First-principles data

[r2SCAN] tetragonal ScPd6Au2 (P4_2/mnm): volume = 15.8 Å³/atom
[r2SCAN+rVV10] monoclinic C13H24N2O (P2/c): nearest neighbours (H–N) = 1.02 Å, nearest neighbours (C–H) = 1.09 Å, nearest neighbours (C–O) = 1.25 Å
[r2SCAN] orthorhombic Ta4Nb3W (Pmna): calculated band gap with spin-orbit coupling = 0.00 eV
[r2SCAN+rVV10] tetragonal InTe3 (P4/nmm), (113) face: surface energy = 0.36 J/m2
[r2SCAN with HSE06 band edges] ZnGa4As4S (R3m), As on S's site, in the growth that favours it most: formation energy with Fermi level at valence band top (charge 0) = 0.23 eV, formation energy with Fermi level at valence band top (charge -1) = 0.27 eV
[r2SCAN] orthorhombic SrIn5Ga2 (Immm): absorption of a small sphere in water (400 to 700 nm) = 7.5 μm²/μm³, absorption of a small sphere in water (700 to 1350 nm) = 2.7 μm²/μm³
[r2SCAN] monoclinic Ag4O3 (C2/c): mean Bader basin volume (Ag) = 19.3 Å³, mean Bader basin volume (O) = 11.7 Å³
[HSE06] amorphous Al2O3, interstitial C, mean over sites (remark: this method missed its lab check; a learned potential made the glass; only 3 of 6 sites gave a value): vertical level above valence band (charge +1 to 0) = 5.24 eV, vertical level below conduction band (charge +1 to 0) = 0.17 eV
[PBEsol] rhombohedral K4CdBi2 (R-3m), neutral vacant Bi site (VBi), 28-atom cell, from the pure elements: defect formation energy = 1.62 eV
[LDA] parkerite-type Ni3Bi2Se2, neutral Se on the Bi site (SeBi) (site 1 of 2), 28-atom cell: density of states within about 0.4 eV of the Fermi level = 0.444 states/eV per atom
[r2SCAN] orthorhombic Sc2IrCuAl4 (Amm2): states at Fermi level with spin-orbit coupling = 0.38 per eV per atom, cohesive energy with spin-orbit coupling = 4.80 eV/atom
[r2SCAN] monoclinic SrLaCuRuO6 (Pc) (remark: elastically unstable): elastic constant (C11) = 239 GPa, elastic constant (C12) = 112 GPa, elastic constant (C13) = 124 GPa, elastic constant (C22) = 174 GPa, elastic constant (C23) = 92.8 GPa, elastic constant (C33) = 290 GPa